First-principles data

FeLaAsO (P4/nmm), (113)-oriented surface, top layer 0.5 As (out of Fe2As2), then La, from the bulk band edges
functional: DFT (r2SCAN)
valence band maximum below the vacuum level: 3.16 eV

Sr6P2NBr3 (C2/m)
functional: r2SCAN+rVV10
formation energy relative to the convex hull: 27 meV/atom
cohesive energy E_c: 4.05 eV atom⁻¹
mass per unit volume: 4.02 g/cm³